Compound & Space group & Method & Result \\
\hline
palladium ditelluride (PdTe$_{2}$) & P$\bar{3}$m1, no. 164 & PBE & unit cell volume 75.68 Å³; number of formula units Z 1 \\
K2TaNbO6 & Fm-3m & PBEsol & unit cell volume 507.5 Å³; number of formula units Z 4; volume per atom 12.69 Å³ \\
Cs2 Se3 Si2 Te2 & P2$_{1}$3, no. 198 & r2SCAN+rVV10 & unit cell volume (72 atoms) 2802 Å³ \\
Ir1 La2 Rh3 Si4 & Ibam, no. 72 & r2SCAN & unit cell volume 704.8 Å³; number of formula units Z 4; volume per atom 17.62 Å³ \\
Ba2 O6 Ta1 Zr1 & Fm$\bar{3}$m, no. 225 & HSE06 & unit cell volume 566.4 Å³; number of formula units Z 4 \\
Co2 La5 Ni1 & I4/mcm, no. 140 & r2SCAN & unit cell volume 825.3 Å³; number of formula units Z 4; volume per atom 25.79 Å³ \\
SrHfO3 & R-3c & r2SCAN & unit cell volume (hexagonal axes) 411.0 Å³; number of formula units Z 6 \\
HfSnSe2Te2 & C2/m & PBEsol & unit cell volume (Z = 2) 335.6 Å³ \\
C14 NbMn$_{2}$ & - & r2SCAN & unit cell volume 176.2 Å³; number of formula units Z 4 \\
GaGeF7 & C2221 & r2SCAN+rVV10 & unit cell volume (Z = 4) 391.3 Å³ \\
Al(SeO3)Br·6H2O & R3c & r2SCAN+rVV10 & unit cell volume (hexagonal axes) 1387 Å³; number of formula units Z 6; volume per atom 9.630 Å³ \\
Ca2 Rh1 Si2 & C2/m, no. 12 & r2SCAN & unit cell volume 411.2 Å³; number of formula units Z 4 \\
Cu3 Nb1 S2 Se2 & Cmm2, no. 35 & MACE-MPA-0+D3(BJ) (machine-learned potential) & unit cell volume 334.2 Å³; number of atoms in the cell 16 \\
Li3 Mg2 O6 W1 & C2/m, no. 12 & r2SCAN+U & unit cell volume (Z = 2) 223.9 Å³ \\
bismuth telluride (Bi$_{2}$Te$_{3}$) & R$\bar{3}$m, no. 166 & PET-OMAD-S+D3(BJ) (machine-learned potential) & unit cell volume (hexagonal axes) 473.2 Å³; number of atoms in the cell 15; volume per atom 31.55 Å³ \\
O4 Si1 Sn1 & Pc, no. 7 & PBEsol & unit cell volume 207.4 Å³; number of atoms in the cell 12; volume per atom 17.28 Å³ \\
Ca2ZnSi & Fm-3m & mBEEF & unit cell volume (16 atoms) 387.8 Å³ \\
Ba1 Sc1 Sn1 & P4/nmm, no. 129 & PBE & unit cell volume 206.9 Å³; number of formula units Z 2 \\
Au1 Bi4 Mo2 O16 Re1 & P1, no. 1 & r2SCAN & unit cell volume 714.2 Å³; number of formula units Z 2; volume per atom 14.88 Å³ \\
indium antimonide (InSb) & - & PBE & unit cell volume (Z = 4) 294.9 Å³ \\
Ag2 Bi1 F8 Sb1 & I4/mmm, no. 139 & PET-MAD-S 1.6 (machine-learned potential) & unit cell volume 357.2 Å³; number of formula units Z 2 \\
Se2 V3 & I4/mmm, no. 139 & r2SCAN+rVV10 & unit cell volume (10 atoms) 163.5 Å³ \\
Ag2CdSiTe4 & Fmm2 & r2SCAN & unit cell volume 1009 Å³; number of atoms in the cell 32; volume per atom 31.55 Å³ \\
rock-salt indium phosphide & Fm$\bar{3}$m, no. 225 & rSCAN & unit cell volume (8 atoms) 165.4 Å³ \\